First-principles data

| crystal | space group | theory | total magnetization per formula unit [Bohr magnetons] |
|---|---|---|---|
| c-Zr3N4 | I-43d | HSE | 0.00 |